DFT results

formula & symmetry & functional & result \\
\hline
Sr2La & P4/nmm & r2SCAN & volume of the unit cell (6 atoms) 300.1 Å³ \\
Hg2Zn3S3Se2 & R3m & PBEsol & unit-cell volume (hexagonal axes) 681.2 Å³; number of atoms in the cell 30 \\
La2ScAlO6 & C2/m & r2SCAN & cell volume V 241.3 Å³; number of atoms in the cell 20 \\
alpha-tin & Fd-3m & LDA & cell volume V 263.7 Å³; number of atoms in the cell 8 \\